DFT results

the Bethe-Salpeter equation (on r2SCAN's bands) predicts that YTa3O9 (P21/m) has a BSE-calculated electron–hole binding energy of the lowest-lying spin-singlet exciton of 0.721 eV, a ΔEST of 138.2 meV, an offset above S1 of the lowest singlet exciton that is not optically dark of 25 meV and a first bright exciton energy above S1 of 55 meV.

the Bethe-Salpeter equation (on r2SCAN's bands) predicts that Li4NH (No. 88) has a BSE-calculated electron–hole binding energy of the lowest-lying spin-singlet exciton of 0.483 eV, a first bright exciton energy above S1 of 71 meV, an offset above S1 of the lowest singlet exciton that is not optically dark of 71 meV, a first bright exciton's total oscillator strength of 2.21 per nm³ and an oscillator strength f of the lowest-energy bright exciton, maximized over light polarization of 3.3 per nm³.

the Bethe-Salpeter equation (on r2SCAN's bands) predicts that copper niobium oxide (Cu3Nb7O19) (No. 176) has a BSE-calculated electron–hole binding energy of the lowest-lying spin-singlet exciton of 0.160 eV and an offset above S1 of the lowest singlet exciton that is not optically dark of 0.000 meV.